DFT results

DFT-PBEsol gives Ba$_{2}$CdS$_{4}$Sr [Cmmm, no. 65] a unit cell volume (Z = 2) of 449.0 Å³ and a volume per atom of 28.06 Å³.
GAM predicts that Ir$_{5}$Ni [P4/mmm, no. 123] has a unit cell volume (6 atoms) of 82.66 Å³ and a volume per atom of 13.78 Å³.
DFT (r2SCAN) gives Al$_{2}$Mo$_{2}$Nb$_{3}$Tc [C2, no. 5] a unit cell volume (16 atoms) of 255.7 Å³ and a volume per atom of 15.98 Å³.
DFT (r2SCAN) predicts that Gd2BeO4 [Pnma] has a unit cell volume of 377.4 Å³, a number of formula units Z of 4 and a volume per atom of 13.48 Å³.
DFT-PBEsol gives GePd$_{6}$Si$_{2}$ [P-6, no. 174] a unit cell volume of 127.9 Å³, a number of atoms in the cell of 9 and a volume per atom of 14.21 Å³.
SevenNet-0 (machine-learned potential) gives Ga3PO7 [R3m] a unit cell volume (hexagonal axes, Z = 3) of 379.1 Å³.
hybrid DFT (HSE06) gives BaAg2Ge2 [I4/mmm] a unit cell volume (10 atoms) of 231.5 Å³.
r2SCAN0 gives magnesium monoxide [Fm-3m, no. 225] a unit cell volume of 72.80 Å³ and a number of formula units Z of 4.
r2SCAN+rVV10 predicts that Ba$_{2}$BiNa$_{3}$Sb$_{2}$Sr [Amm2, no. 38] has a unit cell volume of 615.4 Å³ and a number of formula units Z of 2.
DFT (r2SCAN) gives Al$_{3}$InN$_{4}$ [P3m1, no. 156] a unit cell volume (8 atoms) of 92.98 Å³.
rev-vdW-DF2 predicts that NbCrN [P4/nmm] has a unit cell volume of 67.33 Å³ and a number of formula units Z of 2.
hybrid DFT (HSE06) predicts that SrHOCl [P3m1] has a unit cell volume (4 atoms) of 76.61 Å³.
DFT (r2SCAN) gives CoFeSi$_{2}$ [P2$_{1}$, no. 4] a unit cell volume (8 atoms) of 85.60 Å³.
r2SCAN+rVV10 gives C$_{21}$H$_{30}$AgF$_{6}$Sb [R3, no. 146] a unit cell volume (hexagonal axes, 177 atoms) of 1533 Å³ and a volume per atom of 8.660 Å³.
TM gives Ba$_{3}$C$_{4}$MgN$_{8}$ [R-3m, no. 166] a unit cell volume (hexagonal axes) of 828.8 Å³ and a number of atoms in the cell of 48.
DFT (r2SCAN) predicts that AgIn$_{3}$Li$_{2}$Mg$_{2}$S$_{8}$ [P-4, no. 81] has a unit cell volume of 372.0 Å³, a number of formula units Z of 1 and a volume per atom of 23.25 Å³.
vdW-DF-cx gives L12 LaPd3 [Pm-3m] a unit cell volume of 72.04 Å³ and a number of atoms in the cell of 4.
r2SCAN+rVV10 predicts that CsGaTe2 [I-42d] has a unit cell volume (16 atoms) of 618.4 Å³ and a volume per atom of 38.65 Å³.
DFT (r2SCAN) gives As$_{2}$Mo$_{2}$P [Amm2, no. 38] a unit cell volume of 169.7 Å³, a number of formula units Z of 2 and a volume per atom of 16.97 Å³.
LAK gives CrGe$_{2}$ [P6$_{2}$22, no. 180] a unit cell volume (Z = 3) of 125.9 Å³.
DFT (r2SCAN) gives C15 ScAl2 [Fd-3m] a unit cell volume of 431.5 Å³, a number of formula units Z of 8 and a volume per atom of 17.98 Å³.
hybrid DFT (HSE06) gives orthorhombic gallium sesquiselenide a unit cell volume (Z = 2) of 256.2 Å³.
DFT-PBEsol gives I$_{2}$Pb$_{7}$Te$_{6}$ [P-1, no. 2] a unit cell volume of 537.4 Å³ and a number of atoms in the cell of 15.
DFT (r2SCAN) gives NaNbF6 [Fm-3m] a unit cell volume (32 atoms) of 582.7 Å³.